compound & symmetry & theory & result \\
\hline
fergusonite LaNbO4 & C2/c & r2SCAN & conventional cell volume (Z = 4) 335.8 Å³ \\
GdCuO$_2$ & P6$_3$/mmc & r2SCAN & unit-cell volume (Z = 2) 128.0 Å³ \\